{"compound": "cubic Ba2BiInO6", "space_group": "Fm-3m", "method": "DFT (r2SCAN)", "cell volume [Å³]": 607.2, "number of atoms in the cell": 40}
{"compound": "V12Al3Sn", "space_group": "Pmmm", "method": "DFT (r2SCAN)", "unit cell volume (16 atoms) [Å³]": 228.6, "volume per atom [Å³]": 14.29}
{"compound": "cubic MgZrPdAg", "space_group": "F-43m", "method": "HISS+SOC", "volume of the unit cell [Å³]": 290.7, "number of formula units Z": 4}
{"compound": "tetragonal Rb2NaMnF6", "space_group": "I4/mmm", "method": "PET-OMat-S (machine-learned potential)", "cell volume (20 atoms) [Å³]": 320.4}
{"compound": "cubic Cs2SiF6", "space_group": "Fm-3m", "method": "DFT-PBEsol", "cell volume (Z = 4) [Å³]": 691.4, "volume per atom [Å³]": 19.20}
{"compound": "HfTi3N4", "space_group": "Cmmm", "method": "DFT (LDA)", "unit cell volume (16 atoms) [Å³]": 154.3}
{"compound": "monoclinic Sc2Pd5Bi3", "space_group": "Cm", "method": "r²SCAN+rVV10", "cell volume V (20 atoms) [Å³]": 406.2, "volume per atom [Å³]": 20.31}
{"compound": "monoclinic Sr3Ca5Mn7FeO24", "space_group": "Cm", "method": "r²SCAN+U", "conventional cell volume [Å³]": 853.6, "number of atoms in the cell": 80}